Computed values

compound, symmetry, system, method, remark, result
Rh5Sr2Zn5, Pmmm, -, r²SCAN, -, unscreened Drude plasma energy 3.88 eV; lowest of the three principal unscreened plasma energies 2.94 eV; lowest-energy plasmon 12.66 eV; Q_LSP (−ε′/ε″) at 633 nm 0.53; solar absorptance of an opaque sample 37 %; visible light transmittance of a 10 nm film 29 %
Co2PdTa, P4/mmm, -, r²SCAN, -, unsigned quadrupole coupling constant (QCC) of Co 5.75 MHz; highest ν_NQR(Co) 1.18 MHz; EFG Vzz (Pd) -2.69 ×10²¹ V/m²; η of the EFG at Pd 0.00; unsigned quadrupole coupling constant (QCC) of Pd 42.9 MHz; highest ν_NQR(Pd) 12.9 MHz
Al3CuLa3Pd2, P-62m, -, r²SCAN, "metallic, and in good metals electrons carry most of the heat", K/G 2.28; longitudinal acoustic velocity 4.36 km s⁻¹; transverse acoustic velocity 2.30 km s⁻¹; average speed of sound 2.57 km s⁻¹; Debye temperature θD 273 K; minimum phonon thermal conductivity 0.64 W/m-K
monoclinic MoO4Zn, -, "neutral Zn vacancy, Zn-rich chemical potentials", r²SCAN, -, defect formation energy 6.5 eV
CoO6TeW, P21212, -, r2SCAN+U+rVV10, -, exfoliation energy normalised by in-plane area 37.3 meV/Å²; E_exf (no vdW term) 17.22 meV/Å²
BrNpO2, P21/m, -, r2SCAN+rVV10, -, conduction-band effective mass 4.10 m_e
CuSn2O3, I4/mmm, -, r2SCAN+rVV10, -, V/N 13 Å³/atom
inverse spinel CoGa2O4, Imma, -, r²SCAN, in its own antiferromagnetic order, magnetic moment per atom 0.0 Bohr magnetons per atom
EuPaP2, R-3m, -, r²SCAN, -, Pa–P nearest-neighbor distance 2.81 Å; Eu–P nearest-neighbor distance 2.97 Å
Ba3FeGe5O14, C2, -, r2SCAN+U, -, E_form -2.3 eV/atom
C18H12N2NiS2, P21/c, -, r2SCAN+rVV10, -, elastic constant C46 1.9 GPa
AsBaSe2, C2, p-type conduction, HSE06 with spin–orbit coupling, -, maximum S²σ/τ at room temperature 28 ×10¹⁰ W/(m K² s); maximum S²σ/τ at 600 K 44 ×10¹⁰ W/(m K² s); maximum S²σ/τ at 900 K 47 ×10¹⁰ W/(m K² s)
SrAg(SeO3)2, C2/c, at 600 K, r²SCAN, -, 50% thermal conductivity accumulation frequency at 100 nm grain size 47 1/cm; 90% thermal conductivity accumulation frequency at 100 nm grain size 161 1/cm
Fe2O3, R-3c, "F substituting for O, 16.7% F", LDA, -, N(E) within ~0.4 eV of EF 1.071 states/eV per atom; spin polarization near the Fermi level -30.60 %; maximum spin magnetic moment on a single atom 3.633 Bohr magnetons
SrMg3SnN4, Cm, -, GW (G0W0@HSE06), -, calculated minimum direct energy gap 2.506 eV
Ni5Pd3, P4/mmm, -, r²SCAN, -, mass density 10.35 g/cm³; energy above the lowest-energy combination of other phases 49 meV atom⁻¹; E_coh 4.39 eV/atom; total density of states (TDOS) at EF 1.07 per eV per atom
C6H18B3Cl6N3Pb3, R3c, -, rVV10, -, softest optical mode frequency at q = 0 (negative if unstable) 28.72 1/cm
SrMn2P2, P-3m1, -, r2SCAN+rVV10, -, E(lowest non-FM order) − E(FM) -384 meV per magnetic atom
BaLaCuTeSe2, Cmcm, -, r2SCAN+rVV10, -, energy separation between the two highest valence bands 0.09 eV
B6HfO18Sr7, R-3, electron transport, r2SCAN with spin–orbit coupling, -, maximum S²σ/τ at room temperature 3.1 ×10¹⁰ W/(m K² s); maximum S²σ/τ at 600 K 6.7 ×10¹⁰ W/(m K² s); maximum S²σ/τ at 900 K 8.5 ×10¹⁰ W/(m K² s)
AlNaTe2, I4/mcm, -, r2SCAN+rVV10, -, elastic constant C11 29.6 GPa; elastic constant C12 30.1 GPa; elastic constant C13 11.1 GPa; elastic constant C33 84.0 GPa; elastic constant C44 14.5 GPa; elastic constant C66 15.7 GPa
AlFrSe2, C2/c, -, r2SCAN with spin–orbit coupling, -, r2SCAN+SOC band gap 3.26 eV
ordered Sn0.75Si0.25O2, I-42m, -, r²SCAN, -, softest optical mode frequency at q = 0 (negative if unstable) -72.49 1/cm; one-third of the trace of the high-frequency dielectric tensor 4.395; long-wavelength refractive index n∞ averaged over polarisation directions 2.096
F5Mn6O7, P1, -, r2SCAN+U shifted to the HSE06 gap, -, RI at 589 nm (vibration direction 30° from a) 2.18; refractive index at 589 nm for light polarized at 36° to b 2.46; n at 589 nm along the indicatrix axis 27° from the crystallographic c axis 2.53
CaN2Zr, R-3m, under an applied pressure of 4 GPa, PBEsol, without LO-TO splitting, highest optical phonon frequency at Γ 618 1/cm
CsNb3SBr7, P21/c, -, r2SCAN+rVV10, -, unsigned quadrupole coupling constant (QCC) of S 6.32 MHz; highest ν_NQR(S) 3.17 MHz
CsTlBr4, P212121, -, r2SCAN+rVV10 and r2SCAN, -, frequency of the most intense Raman mode 172 1/cm; percentage of the total Raman spectral area in the strongest line 43; scattering efficiency per unit path length and solid angle of the strongest Raman peak 2100 ×10⁻⁹ per cm per sr; Raman scattering efficiency dS/dΩ summed over all modes 4900 ×10⁻⁹ per cm per sr; Tr(ε∞)/3 3.57
BaLuP2O8, P-3m1, at 2 GPa, TM, -, N(E) within ~0.4 eV of EF 0.765 states/eV per atom
BNi2Rh4Sc2, I4/mmm, -, r²SCAN, -, worst-axis resistivity scaling figure of merit ρ0 × λ 17.4 ×10⁻¹⁶ Ω m²; current spin polarization -18 %
BrCeN, P4/nmm, -, r2SCAN with spin–orbit coupling, -, SOC-induced valence-band spin splitting 0.00 meV; α (VB spin splitting) 0.00 eV Å; spin splitting ΔCB 0.00 meV; CB spin-splitting coefficient α 0.00 eV Å
ordered Hf0.5Zr0.5O2, Pc, "substitutional Sr impurity at the Hf site next to a substitutional Y impurity at the Hf site, atomically ordered alloy", HSE06, the host may rearrange around Sr_Hf–Y_Hf(+1); the host may rearrange around Sr_Hf(+1), binding energy Eb (energy cost of separating the pair) for (Sr_Hf–Y_Hf)⁺¹ formed from Sr_Hf⁺¹ + Y_Hf⁰ 0.40 eV
CoF4Fe, Pnc2, -, r2SCAN+U, -, E above hull 21 meV atom⁻¹; mass density 4.44 g/cm³